Simulation summary

When NiCu2Si (I4/mmm) is calculated with BLYP, the unit cell volume is 98.52 Å³ and the number of formula units Z is 2.
When Sc2GeSi2 (No. 127) is calculated with DFT (LDA), the unit cell volume is 169.5 Å³ and the number of formula units Z is 2.
We ran DFT (r2SCAN) on Sc2MgN (No. 194) and found that its unit cell volume (8 atoms) is 142.3 Å³ and its volume per atom is 17.79 Å³.
When Ba3SrZn2P2Sb2 (Pm) is calculated with HSE12s, the unit cell volume is 334.2 Å³ and the number of atoms in the cell is 10.
We ran DFT (r2SCAN) on Sn2S5 (No. 12) and found that its unit cell volume (14 atoms) is 388.0 Å³.
When Ba2La2CoW2O12 (No. 166) is calculated with r2SCAN+U, the unit cell volume (hexagonal axes) is 764.4 Å³, the number of atoms in the cell is 57 and the volume per atom is 13.41 Å³.
When Hf2PS2 (No. 12) is calculated with r2SCAN+D3(BJ), the unit cell volume is 202.0 Å³ and the number of formula units Z is 2.
We ran r2SCAN+rVV10 on FeGa2S5 (No. 31) and found that its unit cell volume is 582.1 Å³, its number of formula units Z is 4 and its volume per atom is 18.19 Å³.
We ran rev-vdW-DF2 on VWSe2S2 (No. 156) and found that its unit cell volume is 112.1 Å³ and its number of formula units Z is 1.
We ran PET-OMAD-S (machine-learned potential) on In2GaAsSb2 (F222) and found that its unit cell volume is 573.9 Å³, its number of formula units Z is 4 and its volume per atom is 23.91 Å³.
When CsAuSn14Te14 (I4/m) is calculated with r2SCAN+rVV10, the unit cell volume is 1906 Å³ and the number of formula units Z is 2.
When Cs2TlIrI6 (No. 225) is calculated with r2SCAN+rVV10, the unit cell volume is 1650 Å³, the number of atoms in the cell is 40 and the volume per atom is 41.25 Å³.
We ran DFT (LDA) on TiRu4Si3 (No. 47) and found that its unit cell volume (Z = 1) is 100.0 Å³ and its volume per atom is 12.50 Å³.
When Sc2TcAg2 (P4/mmm) is calculated with DFT (r2SCAN), the unit cell volume is 180.0 Å³, the number of formula units Z is 2 and the volume per atom is 18.00 Å³.
We ran DFT (r2SCAN) on In3GaAs4 (No. 38) and found that its unit cell volume is 456.0 Å³, its number of formula units Z is 2 and its volume per atom is 28.50 Å³.
We ran r2SCAN+rVV10 on Zn2Sb2S5 (Pm) and found that its unit cell volume is 1668 Å³ and its number of formula units Z is 8.